First-principles data

- Cl4MgRb2 (space group I4/mmm): EOM-CCSD F-centre mean absorption energy ⟨E_abs⟩ (EOM-CCSD) 2.88 eV, photon energy hν of the lowest F-centre band component (EOM-CCSD) 2.638 eV, F-center band splitting (EOM-CCSD) 0.37 eV